First-principles data

Sr2NiSbN (P4/mmm, no. 123) | r2SCAN | per-atom electron population of the occupied N(2p) states: 4.5 | barycentre of the filled part of the N 2p band referenced to the Fermi energy: -3.85 eV
C18H22CoN4O16 (P-1, no. 2) | r2SCAN+rVV10 | per-atom electron population of the occupied N(2p) states: 1.8 | DOS-weighted average of E − E_VBM over occupied N 2p states: -9.57 eV | per-atom electron population of the occupied H(1s) states: 0.5 | DOS-weighted average of E − E_VBM over occupied H 1s states: -6.47 eV | per-atom electron population of the occupied Co(3d) states: 7.2 | DOS-weighted average of E − E_VBM over occupied Co 3d states: -1.77 eV
CsBaB3O6 (P321) | r2SCAN | per-atom electron population of the occupied Cs(5p) states: 5.9 | DOS-weighted average of E − E_VBM over occupied Cs 5p states: -6.75 eV | per-atom electron population of the occupied Ba(5p) states: 5.9 | DOS-weighted average of E − E_VBM over occupied Ba 5p states: -10.27 eV | per-atom electron population of the occupied B(2p) states: 1.1 | DOS-weighted average of E − E_VBM over occupied B 2p states: -4.83 eV
Rb5Cd2Tl11 (Amm2, no. 38) | r2SCAN | per-atom electron population of the occupied Tl(6p) states: 1.9 | barycentre of the filled part of the Tl 6p band referenced to the Fermi energy: -2.36 eV
CaRhPdAl5 (Imm2, no. 44) | r2SCAN | per-atom electron population of the occupied Rh(4d) states: 8.6 | barycentre of the filled part of the Rh 4d band referenced to the Fermi energy: -3.03 eV | per-atom electron population of the occupied Pd(4d) states: 9.4 | barycentre of the filled part of the Pd 4d band referenced to the Fermi energy: -4.23 eV | per-atom electron population of the occupied Al(3p) states: 2.2 | barycentre of the filled part of the Al 3p band referenced to the Fermi energy: -3.36 eV
Ag3In2(PO4)3 (C2/c, no. 15) | r2SCAN | per-atom electron population of the occupied P(3p) states: 1.1 | DOS-weighted average of E − E_VBM over occupied P 3p states: -6.39 eV | per-atom electron population of the occupied O(2p) states: 5.0 | DOS-weighted average of E − E_VBM over occupied O 2p states: -4.23 eV
Zr5Ti (P-62m, no. 189) | r2SCAN | per-atom electron population of the occupied Zr(4d) states: 3.1 | barycentre of the filled part of the Zr 4d band referenced to the Fermi energy: -1.56 eV | per-atom electron population of the occupied Ti(3d) states: 2.7 | barycentre of the filled part of the Ti 3d band referenced to the Fermi energy: -1.22 eV
LiAg2AsO4 (I-4) | r2SCAN | per-atom electron population of the occupied O(2p) states: 5.1 | DOS-weighted average of E − E_VBM over occupied O 2p states: -3.35 eV
SrCaCu4Al2 (P-6m2, no. 187) | r2SCAN | per-atom electron population of the occupied Cu(3d) states: 9.8 | barycentre of the filled part of the Cu 3d band referenced to the Fermi energy: -3.32 eV | per-atom electron population of the occupied Al(3p) states: 3.1 | barycentre of the filled part of the Al 3p band referenced to the Fermi energy: -2.48 eV
Sn2OF2 (C2/m) | r2SCAN+rVV10 | per-atom electron population of the occupied F(2p) states: 5.6 | DOS-weighted average of E − E_VBM over occupied F 2p states: -4.90 eV
Nb4Co5Sb5 (I-4, no. 82) | r2SCAN | per-atom electron population of the occupied Sb(5p) states: 3.5 | DOS-weighted average of E − E_VBM over occupied Sb 5p states: -3.30 eV
CoMn2Ti2S8 (C2/m, no. 12) | r2SCAN | per-atom electron population of the occupied Co(3d) states: 7.7 | barycentre of the filled part of the Co 3d band referenced to the Fermi energy: -1.85 eV | per-atom electron population of the occupied Mn(3d) states: 5.3 | barycentre of the filled part of the Mn 3d band referenced to the Fermi energy: -3.69 eV | per-atom electron population of the occupied Ti(3d) states: 2.6 | per-atom electron population of the occupied S(3p) states: 4.6
AcPdScSe3 (P21/m) | r2SCAN | per-atom electron population of the occupied Se(4p) states: 4.6 | DOS-weighted average of E − E_VBM over occupied Se 4p states: -3.52 eV
ZnRh5S8 (F-43m, no. 216) | r2SCAN | per-atom electron population of the occupied Zn(3d) states: 10 | DOS-weighted average of E − E_VBM over occupied Zn 3d states: -7.23 eV | per-atom electron population of the occupied Rh(4d) states: 7.8 | DOS-weighted average of E − E_VBM over occupied Rh 4d states: -2.82 eV | per-atom electron population of the occupied S(3p) states: 4.5 | DOS-weighted average of E − E_VBM over occupied S 3p states: -4.08 eV
Au7P10I (P-31m, no. 162) | r2SCAN | per-atom electron population of the occupied Au(5d) states: 9.6 | DOS-weighted average of E − E_VBM over occupied Au 5d states: -3.86 eV | per-atom electron population of the occupied P(3p) states: 3.5 | per-atom electron population of the occupied I(5p) states: 5.6 | DOS-weighted average of E − E_VBM over occupied I 5p states: -1.62 eV
BaAgZnSn2 (I-4m2) | r2SCAN | per-atom electron population of the occupied Ba(5p) states: 6.0 | barycentre of the filled part of the Ba 5p band referenced to the Fermi energy: -13.80 eV | per-atom electron population of the occupied Ag(4d) states: 9.8 | barycentre of the filled part of the Ag 4d band referenced to the Fermi energy: -5.05 eV | per-atom electron population of the occupied Zn(3d) states: 10 | barycentre of the filled part of the Zn 3d band referenced to the Fermi energy: -7.52 eV
ZrS2 (R-3m, no. 166) | r2SCAN+rVV10 | per-atom electron population of the occupied Zr(4d) states: 2.6 | per-atom electron population of the occupied S(3p) states: 4.6 | DOS-weighted average of E − E_VBM over occupied S 3p states: -2.29 eV
Pt2MnAl (I4/mmm) | r2SCAN | per-atom electron population of the occupied Pt(5d) states: 9.1 | barycentre of the filled part of the Pt 5d band referenced to the Fermi energy: -4.09 eV | per-atom electron population of the occupied Mn(3d) states: 5.5 | barycentre of the filled part of the Mn 3d band referenced to the Fermi energy: -3.49 eV | per-atom electron population of the occupied Al(3p) states: 2.4 | barycentre of the filled part of the Al 3p band referenced to the Fermi energy: -4.68 eV
Sc4Pd2Ag (R-3m) | r2SCAN | per-atom electron population of the occupied Sc(3d) states: 1.8 | barycentre of the filled part of the Sc 3d band referenced to the Fermi energy: -1.83 eV | per-atom electron population of the occupied Pd(4d) states: 9.3 | barycentre of the filled part of the Pd 4d band referenced to the Fermi energy: -3.78 eV | per-atom electron population of the occupied Ag(4d) states: 9.7 | barycentre of the filled part of the Ag 4d band referenced to the Fermi energy: -5.62 eV
Dy3Ni7B2 (P63/mmc, no. 194) | r2SCAN | per-atom electron population of the occupied Dy(5d) states: 2.4 | barycentre of the filled part of the Dy 5d band referenced to the Fermi energy: -2.82 eV | per-atom electron population of the occupied Ni(3d) states: 8.8 | barycentre of the filled part of the Ni 3d band referenced to the Fermi energy: -2.43 eV | per-atom electron population of the occupied B(2p) states: 2.7 | barycentre of the filled part of the B 2p band referenced to the Fermi energy: -4.48 eV
C8H15AlN4O8P2 (P-1, no. 2) | r2SCAN+rVV10 | per-atom electron population of the occupied Al(3p) states: 0.7 | DOS-weighted average of E − E_VBM over occupied Al 3p states: -5.42 eV | per-atom electron population of the occupied C(2p) states: 2.8 | DOS-weighted average of E − E_VBM over occupied C 2p states: -4.89 eV | per-atom electron population of the occupied P(3p) states: 1.1 | DOS-weighted average of E − E_VBM over occupied P 3p states: -5.65 eV
FeRuIrGe (F-43m) | r2SCAN | per-atom electron population of the occupied Ge(4s) states: 1.3 | barycentre of the filled part of the Ge 4s band referenced to the Fermi energy: -10.91 eV | per-atom electron population of the occupied Ge(4p) states: 2.9 | barycentre of the filled part of the Ge 4p band referenced to the Fermi energy: -5.70 eV
Hf3In3Al2 (P-62m, no. 189) | r2SCAN | per-atom electron population of the occupied Hf(5d) states: 3.2 | barycentre of the filled part of the Hf 5d band referenced to the Fermi energy: -2.39 eV | per-atom electron population of the occupied In(5s) states: 1.0 | barycentre of the filled part of the In 5s band referenced to the Fermi energy: -6.41 eV | per-atom electron population of the occupied In(5p) states: 2.1 | barycentre of the filled part of the In 5p band referenced to the Fermi energy: -3.58 eV
Hf5CuZn4 (P4/mmm, no. 123) | r2SCAN | per-atom electron population of the occupied Hf(5d) states: 3.5 | barycentre of the filled part of the Hf 5d band referenced to the Fermi energy: -2.04 eV | per-atom electron population of the occupied Cu(3d) states: 9.6 | barycentre of the filled part of the Cu 3d band referenced to the Fermi energy: -3.44 eV | per-atom electron population of the occupied Zn(3d) states: 9.9 | barycentre of the filled part of the Zn 3d band referenced to the Fermi energy: -7.45 eV